{"compound": "Hf3ZrS7Se", "space_group": "No. 8", "method": "PBE+D3(BJ)", "cell volume V (24 atoms) [Å³]": 526.6}
{"compound": "EuCu2Si2", "space_group": "No. 139", "method": "r2SCAN", "cell volume V [Å³]": 164.2, "number of atoms in the cell": 10}
{"compound": "SiGe", "space_group": "Cm", "method": "PBEsol", "cell volume V [Å³]": 429.0, "number of atoms in the cell": 20}
{"compound": "LiSnS2", "space_group": "No. 166", "method": "r2SCAN+rVV10", "cell volume V (hexagonal axes, 12 atoms) [Å³]": 229.7, "volume per atom [Å³]": 19.14}
{"compound": "Sn3GeTe4", "space_group": "No. 65", "method": "PBEsol", "cell volume V [Å³]": 472.6, "number of formula units Z": 2}
{"compound": "Ba2FeTaO6", "space_group": "No. 123", "method": "PBEsol", "cell volume V [Å³]": 132.6, "number of atoms in the cell": 10, "volume per atom [Å³]": 13.26}
{"compound": "Zr2AuAg", "space_group": "No. 51", "method": "PET-OMAD-S (machine-learned potential)", "cell volume V (8 atoms) [Å³]": 154.5}
{"compound": "Sr2Ca3Bi2O2", "space_group": "No. 115", "method": "r2SCAN", "cell volume V (9 atoms) [Å³]": 235.4}
{"compound": "PtNiGe2", "space_group": "No. 11", "method": "PBEsol", "cell volume V [Å³]": 117.6, "number of atoms in the cell": 8, "volume per atom [Å³]": 14.70}
{"compound": "C10H10Cl2CdN6O2", "space_group": "No. 2", "method": "r2SCAN+D3(BJ)-ATM", "cell volume V (31 atoms) [Å³]": 332.3}
{"compound": "YAu2Al2", "space_group": "No. 139", "method": "PET-MAD-S 1.6 (machine-learned potential)", "cell volume V [Å³]": 196.3, "number of formula units Z": 2, "volume per atom [Å³]": 19.63}
{"compound": "CdZnSnSe4", "space_group": "No. 82", "method": "PBEsol+D3(BJ)", "cell volume V (Z = 2) [Å³]": 352.1}
{"compound": "LaHgAsO", "space_group": "No. 129", "method": "r2SCAN", "cell volume V (Z = 2) [Å³]": 166.8}
{"compound": "GeSb2SeTe3", "space_group": "No. 160", "method": "rev-vdW-DF2", "cell volume V (hexagonal axes, Z = 3) [Å³]": 624.7}
{"compound": "CaFe2O4-type NaRu2O4", "method": "r2SCAN", "cell volume V (28 atoms) [Å³]": 297.4}
{"compound": "Li2AlInTe4", "space_group": "No. 82", "method": "r2SCAN", "cell volume V (16 atoms) [Å³]": 508.2}
{"compound": "Ni2RhZn2", "space_group": "C2/m", "method": "r2SCAN", "cell volume V (Z = 2) [Å³]": 121.6}
{"compound": "Li3Lu2ScTe6", "space_group": "No. 162", "method": "MACE-MPA-0 (machine-learned potential)", "cell volume V (Z = 1) [Å³]": 325.0, "volume per atom [Å³]": 27.08}
{"compound": "Rh3AsP", "space_group": "No. 24", "method": "HISS", "cell volume V [Å³]": 282.8, "number of formula units Z": 4}
{"compound": "Ca2CdAsBi", "space_group": "Cmc21", "method": "HSE06", "cell volume V (20 atoms) [Å³]": 577.3}
{"compound": "TaNbP4", "space_group": "No. 2", "method": "r2SCAN", "cell volume V (12 atoms) [Å³]": 191.9}
{"compound": "MgNiH2", "space_group": "P4/mmm", "method": "PET-OMAD-S (machine-learned potential)", "cell volume V (4 atoms) [Å³]": 33.40}
{"compound": "BaPdCuGa", "space_group": "R3m", "method": "PBEsol", "cell volume V (hexagonal axes, Z = 3) [Å³]": 271.1, "volume per atom [Å³]": 22.59}
{"compound": "21R-SiC", "space_group": "No. 160", "method": "GFN1-xTB (tight binding)", "cell volume V (hexagonal axes, 42 atoms) [Å³]": 473.9}